r2SCAN gives trigonal CaDyF6Na (space group P3) an electron occupation of the 5d subshell per dysprosium atom of 1.0, a centre of gravity of the occupied Dy 5d states with respect to the top of the valence band of -2.14 eV, an electron occupation of the 2p subshell per fluorine atom of 5.7 and a centre of gravity of the occupied F 2p states with respect to the top of the valence band of -1.17 eV.
r2SCAN predicts that monoclinic In5Mg7 (space group C2/m) has an electron occupation of the 5s subshell per indium atom of 1.5, a centre of gravity of the occupied In 5s states with respect to the Fermi energy of -5.28 eV, an electron occupation of the 5p subshell per indium atom of 2.8 and a centre of gravity of the occupied In 5p states with respect to the Fermi energy of -2.93 eV.
r2SCAN gives orthorhombic Cs2F4OTe (space group Cmcm) an electron occupation of the 2p subshell per oxygen atom of 5.0, a centre of gravity of the occupied O 2p states with respect to the top of the valence band of -0.69 eV, an electron occupation of the 2p subshell per fluorine atom of 5.7 and a centre of gravity of the occupied F 2p states with respect to the top of the valence band of -2.81 eV.
r2SCAN+rVV10 gives monoclinic As2Se3Sn6Te (space group C2/m) an electron occupation of the 5s subshell per tin atom of 1.8, a centre of gravity of the occupied Sn 5s states with respect to the Fermi energy of -6.20 eV, an electron occupation of the 5p subshell per tin atom of 1.9, an electron occupation of the 4s subshell per arsenic atom of 1.7, a centre of gravity of the occupied As 4s states with respect to the Fermi energy of -10.71 eV and an electron occupation of the 4p subshell per arsenic atom of 3.7.
r2SCAN gives tetragonal Au3Ga4PtY2 (space group P-4m2) an electron occupation of the 4d subshell per yttrium atom of 2.0, a centre of gravity of the occupied Y 4d states with respect to the Fermi energy of -2.52 eV, an electron occupation of the 5d subshell per platinum atom of 9.0, a centre of gravity of the occupied Pt 5d states with respect to the Fermi energy of -3.47 eV, an electron occupation of the 5d subshell per gold atom of 9.5 and a centre of gravity of the occupied Au 5d states with respect to the Fermi energy of -5.53 eV.
r2SCAN predicts that monoclinic Ba3RhZn3 (space group C2/m) has an electron occupation of the 5p subshell per barium atom of 6.0, a centre of gravity of the occupied Ba 5p states with respect to the Fermi energy of -14.12 eV, an electron occupation of the 4d subshell per rhodium atom of 9.0, a centre of gravity of the occupied Rh 4d states with respect to the Fermi energy of -1.84 eV, an electron occupation of the 3d subshell per zinc atom of 10 and a centre of gravity of the occupied Zn 3d states with respect to the Fermi energy of -7.26 eV.
r2SCAN predicts that orthorhombic Ga5Ru6Ta (space group Cmmm) has an electron occupation of the 4p subshell per gallium atom of 2.1 and a centre of gravity of the occupied Ga 4p states with respect to the Fermi energy of -3.85 eV.
r2SCAN+rVV10 gives rhombohedral Ag7SbTe6 (space group R3) an electron occupation of the 4d subshell per silver atom of 9.9, a centre of gravity of the occupied Ag 4d states with respect to the Fermi energy of -4.29 eV, an electron occupation of the 5s subshell per antimony atom of 1.9, a centre of gravity of the occupied Sb 5s states with respect to the Fermi energy of -9.00 eV, an electron occupation of the 5p subshell per antimony atom of 2.7 and an electron occupation of the 5s subshell per tellurium atom of 1.9.